Simulation summary

With r²SCAN, we obtain for Heusler Co2FeSi a rigidity modulus of 124 GPa and a Young's modulus of 315 GPa. Calculations on a N-on-O substitution in monoclinic Sr4Bi2O9 in P2_1/c, No. 14 (4e (0.23, 0.54, 0.47)) with r²SCAN with HSE06 band edges yield an ε(+3/+2) − E_v of 0.98 eV, an E_c − ε(+3/+2) of 1.38 eV, an ε(+2/-1) − E_v of 2.19 eV and an E_c − ε(+2/-1) of 0.17 eV.